First-principles data

When Cu3Ce2Sr10O6N6 [C2/m] is calculated with DFT-r2SCAN (remark: the magnetic order is undecided), the total spin moment per formula unit is 1.00 μB.

We ran DFT-r2SCAN on Ga2Co3Nb2 [R3m] and found that its total spin moment is 0.00 μB/formula unit.